Computed values

DFT-r2SCAN predicts that LaBS₃ in Pna2₁ has a phonon cutoff frequency of 887 1/cm, a highest zone-center longitudinal optical phonon frequency of 887 1/cm, a mean vibrational frequency of 292 1/cm, a Debye temperature from the mean lattice vibrational frequency of 561 K, a largest phonon band gap of 348 1/cm and a zero-point vibrational energy (ZPVE) of 54.4 meV atom⁻¹.
r²SCAN+U gives CoCaP₂O₇ in P1̄ (at 300 K) a wavenumber below which modes carry 50% of the heat in a polycrystal with 100 nm grains of 95 1/cm and a wavenumber below which modes carry 90% of the heat in a polycrystal with 100 nm grains of 321 1/cm.
Experimentally, SrClF (P4/nmm) has a bulk modulus of 61 GPa. vdW-DF-cx predicts that matlockite-type SrClF in P4/nmm has a B0 of 54 GPa.
DFT-HSE06 predicts that C5H9Br3O2 in P21/m has a calculated band-gap energy of 3.99 eV.
r²SCAN+rVV10 gives rhombohedral B (112̄0) on cubic ZnSe (110) an ideal work of separation of 1.27 J/m², a d_min (film–substrate) of 1.97 Å and a potential step due to the interface dipole of -1.04 eV.
r²SCAN-L predicts that InCu₆Li in P6̄m2 has a ΔHf of -0.01 eV/atom.
r²SCAN with HSE06 band edges predicts that the oxygen self-interstitial in DyI₃O₉ in P2₁/c (in equilibrium with the phases into which the crystal would decompose) has a defect formation energy at the valence band maximum (q = -2) of 6.97 eV.
r²SCAN with HSE06 band edges predicts that vanadium on the gallium site in ordered Ga₀.₂₅Al₀.₇₅P in P4̄3m has a zero-phonon line for electron capture in charge state +1 of 1.98 eV, a Franck–Condon relaxation energy on electron trapping by the +1 charge state of 0.18 eV, a mean phonon energy Eph for capture of an electron by the +1 charge state of 46 meV, a lower limit of the Huang-Rhys parameter for electron capture at q = +1 of 3.8, a classical ΔEb for nonradiative electron capture at charge +1 of 4.55 eV and a luminescence band maximum for radiative capture of an electron by the defect with charge +1 of 1.80 eV.
r²SCAN with HSE06 band edges predicts that sulfur on the oxygen site in zircon-type ErPO₄ (in the growth that favours it most) (remark: further charges may be stable) has a defect formation energy at the valence band maximum (q = +1) of 0.49 eV, a defect formation energy at the valence band maximum (q = 0) of 2.06 eV and a defect formation energy at the valence band maximum (q = -1) of 9.17 eV.
r²SCAN with HSE06 band edges predicts that the sodium vacancy in NbLaNaKO₅ in P4/nmm has a (0/-1) defect level above the top of the valence band of 1.30 eV and a (0/-1) defect level below the bottom of the conduction band of 3.77 eV.
DFT-r2SCAN gives Ag2Cu2O3 in I41/amd (remark: doubtful) a density of states within about 0.4 eV of the Fermi energy of 0.137 states/eV per atom and a largest local spin magnetic moment μ_spin of 0.606 μ_B.
r²SCAN+rVV10 predicts that CaTl₂CsCl₅ in Immm has a nearest-neighbour bond length d(Ca–Cl) of 2.60 Å, a nearest-neighbour bond length d(Tl–Cl) of 3.09 Å and a nearest-neighbour bond length d(Cs–Cl) of 3.75 Å.
DFT-r2SCAN predicts that VPdCaO₅ in P1̄ (at 600 K) has an a-axis κph within one 100 nm crystallite of 1.6 W m⁻¹ K⁻¹, a b-axis lattice thermal conductivity of a single 100 nm grain of 1.5 W m⁻¹ K⁻¹ and a single-grain lattice thermal conductivity κl (c axis, 100 nm grain) of 2.1 W m⁻¹ K⁻¹.
DFT-r2SCAN predicts that InCd₂Ba₆ in Fmmm has an interband ε2 at 0.5 eV of 43, an interband ε2 at 0.75 eV of 30, an interband ε2 at 1 eV of 19, an interband ε2 at 1.25 eV of 16, an interband ε2 at 1.5 eV of 16 and an interband ε2 at 2 eV of 8.4.
r²SCAN+rVV10 gives Co (0001) in contact with TiSi₂ (010) (C49 structure) an interface spacing of 1.80 Å.
DFT-r2SCAN gives MoB2 in P63/mmc a spectral reflectance R(λ) at 450 nm of 45 %, a spectral reflectance R(λ) at 550 nm of 44 %, a spectral reflectance R(λ) at 633 nm of 51 % and a spectral reflectance R(λ) at 650 nm of 52 %.
DFT-r2SCAN predicts that Pb2LuAl3O8 in Pn-3m has a ΔHf of -2.78 eV/atom.
r²SCAN with spin–orbit coupling predicts that Ge₂ON₂ in Cmc2₁ has a valence-band spin-splitting energy of 6 meV and a spin splitting of the conduction band of 0.00 meV.
DFT-r2SCAN predicts that SnPd₈Ge₂ in C2/m has an unscreened free-carrier plasma energy ħω_p of 4.95 eV, a lowest of the three principal unscreened plasma energies of 4.08 eV, a Q_LSP (−ε′/ε″) at 633 nm of 0.34, a fraction of incident sunlight absorbed by an opaque specimen of 37 %, a VLT (10 nm film) of 28 % and a spectral width of the hyperbolic regime of 0.00 eV.
r²SCAN+rVV10 gives Sr3WN4 in P-421c a mass density of 6.11 g/cm3, an energy above the lowest-energy combination of other phases of 127 meV atom⁻¹ and an atomisation energy per atom of 5.27 eV/atom.
r²SCAN+rVV10 gives ordered HgSe₀.₂₅S₀.₇₅ in Pmn2₁ a calculated band-gap energy (incl. SOC) of 0.00 eV.
HSE06 with spin–orbit coupling predicts that electrons in SrHfTeO6 in P-31c has a Seebeck coefficient (1e+18 cm⁻³ doping, 300 K) of -446 uV/K, a Seebeck coefficient (1e+19 cm⁻³ doping, 300 K) of -254 uV/K, a Seebeck coefficient (1e+20 cm⁻³ doping, 300 K) of -98 uV/K and a Seebeck coefficient (1e+21 cm⁻³ doping, 300 K) of -31 uV/K.
DFT-HSE06 predicts that the oxygen vacancy in brannerite-type V₂CdO₆ in C2/m (site 4i at 0.33 0 0.87) (remark: further charges may be stable) has a (+2/+1) defect level above the top of the valence band of 1.89 eV and a (+2/+1) defect level below the bottom of the conduction band of 1.80 eV.
DFT-r2SCAN gives Ca5PuS6 in C2/m an average QTAIM atomic volume of Ca of 13.4 Å³, an average QTAIM atomic volume of Pu of 21.7 Å³ and an average QTAIM atomic volume of S of 31.7 Å³.
DFT-r2SCAN gives the (112) face of ordered AlAs₀.₅P₀.₅ in P4̄m2 a VBM depth below vacuum of 5.76 eV.
DFT-r2SCAN predicts that Ag₇O₁₁N in Fmm2 has an interband ε2 at 0.5 eV of 9.4, an interband ε2 at 0.75 eV of 5.6, an interband ε2 at 1 eV of 14, an interband ε2 at 1.25 eV of 9.0, an interband ε2 at 1.5 eV of 8.3 and an interband ε2 at 2 eV of 9.1.
DFT-r2SCAN predicts that the (101) face of AlMgCa₆ in I4/mmm (terminated by half a plane of Mg over Ca) has a surface energy σ of 0.63 J/m².
r²SCAN+rVV10 gives KRbCsSb in P3̄m1 an average QTAIM atomic volume of Cs of 45.1 Å³, an average QTAIM atomic volume of Rb of 35.4 Å³, an average QTAIM atomic volume of K of 27.6 Å³ and an average QTAIM atomic volume of Sb of 76.8 Å³.
DFT-r2SCAN gives the (001) face of ziesite (V₂Cu₂O₇) (terminated by Cu over O) a surface energy σ of 0.65 J/m².
DFT-HSE06 gives Ag₂TeCl₆ in R3̄ a calculated band-gap energy of 3.45 eV.
r²SCAN+rVV10 predicts that GdHBrCl in P6̄m2 has an energy offset ΔE to the next same-spin valence band of 0.35 eV.
DFT-PBEsol predicts that Li₅PS in P4/mmm has an electron effective mass m* of 0.51 mₑ.